## BaVSe2H [P4/mmm]
LAK results
remark: not the ground state
total magnetic moment: 0.00 μB per formula unit

## BeB7 [Cm]
r2SCAN+rVV10 results
total magnetic moment: 0.00 μB per formula unit

## cubic lanthanum dihydride
AM05 results
total magnetic moment: 0.00 μB per formula unit

## BaRuTeO6 [P312]
DFT-r2SCAN results
total magnetic moment: 0.00 μB per formula unit

## TlSmTe2 [R-3m]
r2SCAN+rVV10 results
remark: 4f moments left out
total magnetic moment: 0.00 μB per formula unit

## Zr3CoGe2 [Pnma]
DFT-r2SCAN results
total magnetic moment: 0.00 μB per formula unit

## orthorhombic barium disilicide
DFT-r2SCAN results
total magnetic moment: 0.00 μB per formula unit

## MnCoGe [I4mm]
PBEsol+SOC results
remark: another spin order may be lower
total magnetic moment: 2.94 μB per formula unit